First-principles data

1. β-Ba2TiO4(001): band alignment in G0W0 (on r2SCAN's bands) (remark: about 1.0 eV more on a face of like energy) surface ionisation energy by G0W0 at the most stable face 5.58 eV, surface electron affinity by G0W0 -0.87 eV
2. MgTaO4(010) (P-1, No. 2): band alignment in G0W0 (on r2SCAN's bands) surface ionisation energy by G0W0 at the most stable face 7.40 eV, surface electron affinity by G0W0 at the most stable face 1.80 eV
3. SrBe(PO4)F(10-2) (P2_1/c, No. 14): band alignment in G0W0 (on r2SCAN's bands) surface ionisation energy by G0W0 at the most stable face 9.38 eV, surface electron affinity by G0W0 at the most stable face -0.36 eV
4. Cs2(SH)I(001) (P2_1/m, No. 11): band alignment in G0W0 (on r2SCAN's bands) (remark: about 0.5 eV less on a face of like energy) surface ionisation energy by G0W0 at the most stable face 6.77 eV, surface electron affinity by G0W0 0.81 eV
5. PbCN2(001) (Pnma, No. 62): band alignment in G0W0 (on r2SCAN's bands) surface ionisation energy by G0W0 at the most stable face 5.57 eV, surface electron affinity by G0W0 2.62 eV
6. KLi2SbS4(101) (I-42m, No. 121): band alignment in G0W0 (on r2SCAN's bands) (remark: about 1.4 eV more on a face of like energy) surface ionisation energy by G0W0 at the most stable face 6.41 eV, surface electron affinity by G0W0 at the most stable face 2.32 eV